First-principles data

We ran PET-MAD-S 1.6 (machine-learned potential) on La3Pt4Ga4 in Immm and found that its bulk modulus is 89 GPa. When MgCdSe2 in Cm is calculated with r2SCAN meta-GGA (remark: signs depend on the cell's orientation), the second-harmonic coefficient (d11) is -13.6 pm/V, the second-harmonic coefficient (d32) is 11.2 pm/V, the second-harmonic coefficient (d13) is 7.59 pm/V, the second-harmonic coefficient (d12) is 6.09 pm/V, the second-harmonic coefficient (d33) is -6.02 pm/V and the second-harmonic coefficient (d31) is -5.23 pm/V. We ran r2SCAN meta-GGA on Ag4 Bi1 Sn1 in F-43m (remark: metallic, and in good metals electrons carry most of the heat) and found that its bulk over shear modulus is 4.18, its longitudinal sound speed is 3.21 km/s, its transverse sound speed is 1.37 km/s, its mean sound speed is 1.55 km/s, its Debye temperature is 166 K and its minimum lattice thermal conductivity is 0.43 W/(m K). When La incorporated on the Ba sublattice in Ba1 N2 Si1 in Cmce (at the chemical potential limit most favorable to the defect) is calculated with r2SCAN with HSE06 band edges (remark: further charges may be stable), the formation energy with Fermi level in mid gap is 0.29 eV. When Au3 Sc2 in I4/mmm is calculated with r2SCAN meta-GGA, the field gradient Vzz (Sc) is 0.26 ×10²¹ V/m², the field gradient's asymmetry (Sc) is 0.00, the quadrupole coupling size (Sc) is 1.39 MHz and the highest NQR line (Sc) is 0.297 MHz. We ran RPBE on the (120) surface of Y13HfGe7Se7 in P-1 and found that its adsorption energy of H by RPBE is 0.16 eV. When the O vacancy in high-temperature BaGeO₃ (4a (0.24, 0.1, 0.59)) is calculated with DD-RSH-CAM (remark: further charges may be stable), the transition level above valence band (+2/0) is 4.19 eV and the transition level below conduction band (+2/0) is 3.44 eV. When Al3 Ge2 Ir1 Sc3 in P-62m is calculated with r2SCAN meta-GGA, the bulk modulus is 115 GPa. We ran r2SCAN + spin-orbit coupling on Pb4 S4 Sn1 Te1 in R3m and found that its valence spin splitting is 22 meV, its valence spin splitting coefficient α is 1.6 eV Å, its conduction spin splitting is 24 meV and its conduction spin splitting coefficient α is 1.8 eV Å. When TaNO (P21/c) is measured, the band gap is 2.4 eV. When beta-TaNO is calculated with r2SCAN meta-GGA, the computed band gap is 2.34 eV. When Cs5Nb2S4Cl9 in Immm is calculated with r2SCAN+rVV10 shifted to the HSE06 gap, the refractive index at long wavelengths is 1.94, the electronic permittivity is 3.76, the refractive index at 589 nm is 2.01, the birefringence at long wavelengths is 0.099, the birefringence at 589 nm is 0.154 and the onset of direct absorption at 1 per μm is 3.39 eV. We ran r2SCAN meta-GGA on Sr4PbO5 in I4 and found that its highest phonon frequency is 488 cm-1, its highest longitudinal phonon frequency at gamma is 485 cm-1, its mean phonon frequency is 209 cm-1, its Debye temperature of the mean phonon frequency is 401 K, its widest phonon gap is 0 cm-1 and its zero point energy is 38.9 meV/atom. When NbVRu in I4mm is calculated with r2SCAN+SOC, the volume is 14.9 Å³/atom. We ran r2SCAN meta-GGA on Ir3 Ru1 in I4/mmm and found that its elastic constant (C11) is 628 GPa, its elastic constant (C12) is 242 GPa, its elastic constant (C13) is 241 GPa, its elastic constant (C33) is 628 GPa, its elastic constant (C44) is 290 GPa and its elastic constant (C66) is 292 GPa. We ran r2SCAN+rVV10 shifted to the HSE06 gap on BaYBr5 in C2/c and found that its refractive index at 589 nm (at 31° from c) is 1.88, its refractive index at 589 nm (along b) is 1.90 and its refractive index at 589 nm (at 54° from a) is 1.94. Experimentally, Na2 O8 Si3 Zn1 (P21) has a density of 2.94 g/cm³ (monoclinic, single crystal). We ran r2SCAN meta-GGA on Na2 O8 Si3 Zn1 in P2₁ and found that its shear modulus is 33.6 GPa, its Young's modulus is 82.8 GPa, its Poisson ratio is 0.23, its density is 3.04 g/cm³, its hydrostatic bulk modulus is 50.2 GPa and its universal anisotropy index is 0.70.